First-principles data

At the r2SCAN level, Fe6Ga2N (P4/mmm) shows a total spin moment per formula unit of 5.57 μB. At the r²SCAN+D3(BJ)-ATM level, Rh3Cu2Ag2 (Cmcm) shows a total spin moment per formula unit of 0.50 μB. At the r²SCAN+U level, NaCuPdF6 (P4_2nm) shows a total spin moment per formula unit of 0.00 μB. According to r2SCAN, VRuB3 (Cmcm) has a total spin moment per formula unit of 0.00 μB. According to PBEsol+SOC, MoCu3Co2 (P-6m2) (remark: another spin order may be lower) has a total spin moment per formula unit of 3.42 μB. According to r2SCAN, La3MnN5 (I4/mcm) has a total spin moment per formula unit of 1.00 μB. According to r2SCAN, orthorhombic MgSiN2 (Pna2_1) has a total spin moment per formula unit of 0.00 μB. According to r2SCAN, Ni2BeSi2 (P-3m1) has a total spin moment per formula unit of 0.00 μB. According to PBEsol, Co2In3MnS8 (R-3m) (remark: another spin order may be lower) has a total spin moment per formula unit of 7.91 μB. According to r2SCAN, Hf2CoAs2 (P6_3/mmc) has a total spin moment per formula unit of 0.84 μB. According to r2SCAN, Pb3BiRu4O13 (Cm) has a total spin moment per formula unit of 0.15 μB. At the r2SCAN level, CrF2 (I4/mmm) shows a total spin moment per formula unit of 1.33 μB. According to r2SCAN, RbKF6 (C2/m) has a total spin moment per formula unit of 0.00 μB. At the r2SCAN level, Eu2Pd3Ag14 (R-3m) (remark: the magnetic order is undecided) shows a total spin moment per formula unit of 14.22 μB. According to LDA, AuCrS2 (P2/c) (remark: not the ground state) has a total spin moment per formula unit of 2.98 μB. According to LDA, VPdSi (Pnma) has a total spin moment per formula unit of 0.26 μB. At the r2SCAN level, La2MnPt4Ga3 (P-4m2) shows a total spin moment per formula unit of 0.00 μB. According to r2SCAN, Nb2Cr4Si3C3 (C2/c) has a total spin moment per formula unit of 0.00 μB. According to r2SCAN, IrGe (Pnma) has a total spin moment per formula unit of 0.00 μB. At the r2SCAN level, Tl2TeI6 (P21/c) shows a total spin moment per formula unit of 0.00 μB. According to r²SCAN+U, MnTeO3 (Pnma) has a total spin moment per formula unit of 0.00 μB. At the r²SCAN+rVV10 level, CuTeSeI (P2_1/c) shows a total spin moment per formula unit of 0.00 μB. At the MS1 level, Fe4Pt5 (I4/mmm) shows a total spin moment per formula unit of 14.64 μB. At the r2SCAN level, Au3TlGe (P4mm) shows a total spin moment per formula unit of 0.00 μB.